Computed values

Task: estimate the r2SCAN+rVV10 result for a randomly mixed alloy of AgIn(Se1−xSx)2 (x = 0.25) (space group No. 122).
Answer: ΔE_mix 1.6 meV atom⁻¹, interaction parameter Ω 0.017 eV per shared site, density 5.56 g/cm³ and relative volume of mixing ΔV_mix/V_Vegard -0.2 %

Q: What does r2SCAN+U give for a randomly mixed alloy of BaMoxSn1−xO3 (x = 0.75) (space group No. 123)?
A: The ΔE_mix is -4.1 meV atom⁻¹, the interaction parameter Ω is -0.109 eV per shared site, the net spin moment ms is 0.00 μ_B/atom, the density is 6.92 g/cm³ and the relative volume of mixing ΔV_mix/V_Vegard is 0.5 %.

Q: What does r²SCAN give for a randomly mixed alloy of ZnxCd1−xS (x = 0.255) (space group No. 216)?
A: The ΔE_mix is 11.2 meV atom⁻¹, the interaction parameter Ω is 0.118 eV per shared site, the density is 4.63 g/cm³ and the relative volume of mixing ΔV_mix/V_Vegard is -0.3 %.

Q: What does r2SCAN+rVV10 give for a random alloy of Cd0.636Mg0.364Se (space group P63mc)?
A: The ΔE_mix is 2.5 meV atom⁻¹, the interaction parameter Ω is 0.021 eV per shared site, the density is 4.81 g/cm³ and the relative volume of mixing ΔV_mix/V_Vegard is -0.1 %.